Computed values

BiAlNi2Ti2 (space group I-42d), O_Bi, in the growth that favours it most / r2SCAN with HSE06 band edges / ΔE_f(q = +1) with the Fermi energy at the VBM: 4.98 eV / ΔE_f(q = 0) with the Fermi energy at the VBM: 5.41 eV / ΔE_f(q = -1) with the Fermi energy at the VBM: 5.98 eV / ΔE_f(q = -2) with the Fermi energy at the VBM: 6.61 eV / ΔE_f(q = -3) with the Fermi energy at the VBM: 7.31 eV
Ti3Ca2O8 (space group C2/m), Vac_Ti, site 4h at 0 0.27 0.5, in the growth that favours it most / r2SCAN with HSE06 band edges / ΔE_f(q = +4) with the Fermi energy at the VBM: 1.05 eV / ΔE_f(q = +3) with the Fermi energy at the VBM: 1.65 eV / ΔE_f(q = +1) with the Fermi energy at the VBM: 4.19 eV / ΔE_f(q = 0) with the Fermi energy at the VBM: 5.55 eV / ΔE_f(q = -1) with the Fermi energy at the VBM: 6.71 eV / ΔE_f(q = -3) with the Fermi energy at the VBM: 11.12 eV
CuLa3SiS7 (space group P63), N_S, site 6c at 0.12 0.59 0.28, in the growth that favours it most / r2SCAN with HSE06 band edges / ΔE_f(q = +1) with the Fermi energy at the VBM: 2.74 eV / ΔE_f(q = 0) with the Fermi energy at the VBM: 2.82 eV / ΔE_f(q = -1) with the Fermi energy at the VBM: 3.47 eV
HT-clinoenstatite MgSiO3, Mg_i, in the growth that favours it most / r2SCAN with HSE06 band edges (remark: further charges may be stable) / ΔE_f(q = +2) with the Fermi energy at the VBM: -5.01 eV / ΔE_f(q = 0) with the Fermi energy at the VBM: 7.58 eV
InMg2AgS4 (space group I-42m), F_S, in the growth that favours it most / r2SCAN with HSE06 band edges (remark: further charges may be stable) / ΔE_f(q = +1) with the Fermi energy at the VBM: 0.21 eV / ΔE_f(q = 0) with the Fermi energy at the VBM: 2.09 eV / ΔE_f(q = -1) with the Fermi energy at the VBM: 3.93 eV
ZrPtBa2O6 (space group Fm-3m), Vac_O, in the growth that favours it most / r2SCAN with HSE06 band edges (remark: further charges may be stable) / ΔE_f(q = +2) with the Fermi energy at the VBM: 0.21 eV / ΔE_f(q = +1) with the Fermi energy at the VBM: 0.65 eV / ΔE_f(q = 0) with the Fermi energy at the VBM: 1.79 eV
BaSb2B2O7 (space group R32), F_O, site 3b at 0 0 0.5, in the growth that favours it most / r2SCAN with HSE06 band edges (remark: further charges may be stable) / ΔE_f(q = +1) with the Fermi energy at the VBM: -1.27 eV
tetragonal SrSnO3 (space group I4/mcm), interstitial O, in the growth that favours it most / r2SCAN with HSE06 band edges (remark: further charges may be stable) / ΔE_f(q = +1) with the Fermi energy at the VBM: 1.89 eV / ΔE_f(q = 0) with the Fermi energy at the VBM: 2.62 eV / ΔE_f(q = -1) with the Fermi energy at the VBM: 5.85 eV / ΔE_f(q = -2) with the Fermi energy at the VBM: 8.57 eV